Crystal  Symmetry  Theory  Remark  Result
pyrochlore La2Sn2O7  -  DFT-PBEsol  -  volume of the conventional unit cell (Z = 8) 1225 Å³
SrAs2  #11  r²SCAN+rVV10  -  conventional cell volume 152.9 Å³; number of atoms in the cell 6
InSnBi  P63/mmc  r²SCAN+rVV10  -  cell volume V 171.7 Å³; number of formula units Z 2
HfPt5Al4  P4/mmm  SevenNet-0 (machine-learned potential)  -  cell volume (10 atoms) 153.7 Å³; volume per atom 15.37 Å³
Ga2NP  P3m1  PET-MAD-S 1.6 (machine-learned potential)  -  volume of the unit cell 62.36 Å³; number of atoms in the cell 4
Zr6RuSb2  P-62m  DFT-r2SCAN  -  conventional cell volume 195.9 Å³; number of atoms in the cell 9
YI3  #148  HSE06+D3  -  cell volume (hexagonal axes) 952.3 Å³; number of formula units Z 6; volume per atom 39.68 Å³
Mn2Fe2OsF15  Cc  r²SCAN+U  -  volume of the conventional unit cell (80 atoms) 1030 Å³
Sr3In9Ga2  Immm  DFT-r2SCAN  -  cell volume (28 atoms) 759.1 Å³; volume per atom 27.11 Å³
TiMnAl  #38  DFT-r2SCAN  -  conventional cell volume (Z = 8) 364.1 Å³
K2MnH6  #225  DFT-r2SCAN  -  unit cell volume 527.8 Å³; number of atoms in the cell 36
NaTl2  I4/mmm  DFT-r2SCAN  -  volume of the conventional unit cell (6 atoms) 167.8 Å³
Hf2Mo3C5  #194  DFT-r2SCAN  -  unit cell volume (Z = 2) 222.4 Å³
KAgCO3  Ibca  r²SCANh  -  conventional cell volume 689.3 Å³; number of formula units Z 8
SrAlSiH  P3m1  DFT-HSE06  -  unit-cell volume (Z = 1) 76.11 Å³; volume per atom 19.03 Å³
TaCoNiSi3  #160  SevenNet-l3i5 (machine-learned potential)  doubtful: it relaxed to a cell whose proportions differ from the given one's by over 8%  cell volume V (hexagonal axes) 254.6 Å³; number of atoms in the cell 18; volume per atom 14.15 Å³
TiMoSi4  #12  DFT-r2SCAN  -  unit-cell volume 339.7 Å³; number of atoms in the cell 24
ordered Ge0.375Si0.625  #15  DFT-PBE  -  cell volume V (32 atoms) 693.6 Å³
W2Si  P-3m1  DFT-HSE06  -  unit-cell volume (Z = 1) 44.19 Å³
V5Si3  I4/mcm  DFT-r2SCAN  -  conventional cell volume 410.6 Å³; number of atoms in the cell 32
α-GaPO4  -  PET-OMAD-S+D3(BJ) (machine-learned potential)  -  conventional cell volume (Z = 3) 224.5 Å³; volume per atom 12.47 Å³
SrCa2(PO4)2  R-3m  DFT-r2SCAN  -  unit cell volume (hexagonal axes) 459.8 Å³; number of atoms in the cell 39
Ba4BiTaO8  #65  DFT-r2SCAN  -  conventional cell volume 497.3 Å³; number of atoms in the cell 28
Y9ScIn2N12  C2/m  DFT-PBE  -  cell volume V 681.2 Å³; number of atoms in the cell 48; volume per atom 14.19 Å³